Calculations on Pt6Li3Pd in Pm with DFT-PBEsol yield a unit cell volume (Z = 1) of 141.0 Å³ and a volume per atom of 14.10 Å³.
Calculations on Os in P63/mmc with revTPSS yield a conventional cell volume of 27.76 Å³ and a number of atoms in the cell of 2.
Calculations on monoclinic SrZn2PbTe4 in P2/m with DFT-HSE06 yield a volume of the conventional unit cell of 236.9 Å³ and a number of formula units Z of 1.
With r2SCAN+rVV10, we obtain for hexagonal diarsenic trisulfide in P6_3cm a volume of the conventional unit cell (10 atoms) of 256.5 Å³ and a volume per atom of 25.65 Å³.
With DFT-r2SCAN, we obtain for trigonal TiW2CrCo8 in P3m1 a volume of the unit cell (Z = 1) of 146.7 Å³ and a volume per atom of 12.22 Å³.
With r2SCAN+D3(BJ)-ATM, we obtain for orthorhombic K2VBr3F in Immm (remark: not the ground state) a conventional cell volume of 366.7 Å³, a number of formula units Z of 2 and a volume per atom of 26.19 Å³.
Calculations on rhombohedral CaZnAsCl in R-3m with HSE06+D3(BJ) yield a unit cell volume (hexagonal axes, 24 atoms) of 536.4 Å³.
With r2SCAN+rVV10, we obtain for monoclinic thorium titanate in C2/m a volume of the unit cell of 230.0 Å³, a number of atoms in the cell of 18 and a volume per atom of 12.78 Å³.
With DFT-PBEsol, we obtain for Rh3Zn2Sb in P-3m1 a volume of the unit cell of 86.53 Å³ and a number of formula units Z of 1.
Calculations on cubic Sr2ZrSnO6 in Fm-3m with DFT-PBE yield a volume of the unit cell (40 atoms) of 568.2 Å³ and a volume per atom of 14.20 Å³.
Calculations on NaBBr4 in Cmcm with PET-MAD-S 1.6 (machine-learned potential) yield a cell volume (24 atoms) of 742.8 Å³.
Calculations on tetragonal NaCdO in P4/nmm with DFT-HSE06 yield a volume of the unit cell of 266.8 Å³ and a number of formula units Z of 4.
Calculations on rhombohedral Zr2Al4C5 in R-3m with DFT-PBE yield a volume of the conventional unit cell (hexagonal axes) of 400.3 Å³ and a number of formula units Z of 3.
Calculations on trigonal CsNaPH in P3m1 with optB88-vdW yield a unit-cell volume of 107.9 Å³ and a number of formula units Z of 1.
Calculations on rock-salt lead sulphide with DFT-PBE yield a volume of the conventional unit cell (8 atoms) of 220.7 Å³.
With DFT (LDA), we obtain for hexagonal Sc2GeS in P6_3/mmc a unit cell volume of 146.3 Å³ and a number of atoms in the cell of 8.
Calculations on tetragonal Mo2ClF5 in I-4m2 with r2SCAN+U yield a conventional cell volume of 720.0 Å³ and a number of formula units Z of 4.
With DFT-PBEsol, we obtain for orthorhombic ZrSnO4 in Cmmm a unit cell volume of 150.0 Å³, a number of formula units Z of 2 and a volume per atom of 12.50 Å³.
With DFT-r2SCAN, we obtain for triclinic K6AlO3 in P-1 a unit-cell volume of 789.6 Å³ and a number of atoms in the cell of 20.
Calculations on Rb2HgBeF6 in Fm-3m with DFT-r2SCAN yield a cell volume V (Z = 4) of 555.6 Å³ and a volume per atom of 13.89 Å³.
Calculations on rhombohedral PdCo3GeSi3 in R3 with DFT-PBE yield a cell volume (hexagonal axes) of 291.2 Å³ and a number of atoms in the cell of 24.
Calculations on cubic CuFeCr4S8 in F-43m with DFT-r2SCAN yield a conventional cell volume (Z = 4) of 972.2 Å³ and a volume per atom of 17.36 Å³.
With DFT-PBEsol, we obtain for orthorhombic Pt3GeSi2 in C222 a unit cell volume of 190.6 Å³ and a number of formula units Z of 2.
Calculations on tetragonal Ti4PdZn in P4/mmm with DFT-HSE06 yield a cell volume V of 96.00 Å³, a number of formula units Z of 1 and a volume per atom of 16.00 Å³.